First-principles data

According to HSE06, Cu₂AgIr (space group P4/mmm) has a unit-cell volume (Z = 1) of 55.53 Å³ and a volume per atom of 13.88 Å³.

At the PBEsol level, AlInCu₂Se₄ (space group I4̄) shows a unit-cell volume of 362.2 Å³, a number of formula units Z of 2 and a volume per atom of 22.64 Å³.

At the r2SCAN+rVV10 level, Li2HfI6 (space group R-3) shows a unit-cell volume (hexagonal axes) of 912.9 Å³, a number of atoms in the cell of 27 and a volume per atom of 33.81 Å³.

At the r2SCAN level, SnCd₃Te₄ (space group P4/mmm) shows a unit-cell volume of 232.8 Å³ and a number of formula units Z of 1.

At the MACE-MPA-0 (machine-learned potential) level, La2Pt3Pd4 (space group Fmmm) shows a unit-cell volume of 700.8 Å³ and a number of formula units Z of 4.

According to optB88-vdW, Au₂KCsSe₂ (space group Amm2) has a unit-cell volume of 391.1 Å³ and a number of formula units Z of 2.

At the r2SCAN level, Mg₃B₅C (space group Cmmm) shows a unit-cell volume of 328.0 Å³ and a number of atoms in the cell of 36.

At the r2SCAN level, Al₂Ga₄PSb₅ (space group P3m1) shows a unit-cell volume of 331.3 Å³ and a number of atoms in the cell of 12.

At the MACE-MPA-0 (machine-learned potential) level, Nb₃Zr₂C₂N₃ (space group I4mm) shows a unit-cell volume (Z = 2) of 233.9 Å³.

At the PET-MAD-S 1.6 (machine-learned potential) level, ZnCdSSe (space group Pmc21) shows a unit-cell volume of 191.3 Å³ and a number of formula units Z of 2.

According to PBEsol, orthorhombic NiGe (space group Pnma) has a unit-cell volume of 105.0 Å³ and a number of atoms in the cell of 8.

At the PBE level, chromium(III) fluoride (space group R3̄c) shows a unit-cell volume (hexagonal axes, Z = 6) of 277.9 Å³ and a volume per atom of 11.58 Å³.

At the rVV10 level, 3R-indium monoselenide shows a unit-cell volume (hexagonal axes, 12 atoms) of 367.7 Å³ and a volume per atom of 30.64 Å³.

At the r2SCAN level, Ga₃Ru₂Ca (space group Cmcm) shows a unit-cell volume of 433.0 Å³, a number of formula units Z of 4 and a volume per atom of 18.04 Å³.

According to HSE06, Mg₃B₂N₄ (space group I2₁3) has a unit-cell volume (Z = 4) of 454.7 Å³ and a volume per atom of 12.63 Å³.

According to r2SCAN, SnLaLiP₂ (space group R3m) has a unit-cell volume (hexagonal axes) of 389.4 Å³ and a number of atoms in the cell of 15.

At the r2SCAN level, AuLu₂ (space group Pnma) shows a unit-cell volume of 290.3 Å³ and a number of atoms in the cell of 12.

At the r2SCAN+rVV10 level, C₆H₆N₂O₈U (space group Pc) shows a unit-cell volume (Z = 2) of 472.9 Å³ and a volume per atom of 10.28 Å³.

According to PBE, half-Heusler ZnNiSb has a unit-cell volume of 211.2 Å³ and a number of atoms in the cell of 12.

According to MACE-MPA-0 (machine-learned potential), Bi₅Sn₂Sr₄ (space group P2/m) has a unit-cell volume (11 atoms) of 394.3 Å³ and a volume per atom of 35.85 Å³.

At the r2SCAN+rVV10 level, Y₃Te₂I (space group P3̄m1) shows a unit-cell volume (Z = 1) of 177.9 Å³.

At the MACE-MPA-0 (machine-learned potential) level, MgSc2Ru (space group P4/mmm) shows a unit-cell volume (4 atoms) of 80.07 Å³ and a volume per atom of 20.02 Å³.

At the r2SCAN+rVV10 level, TiInAg₃Se₄ (space group P4̄3m) shows a unit-cell volume (9 atoms) of 248.8 Å³.

At the PET-OMat-S (machine-learned potential) level, In₅N₂P₃ (space group Cm) shows a unit-cell volume (Z = 2) of 442.0 Å³.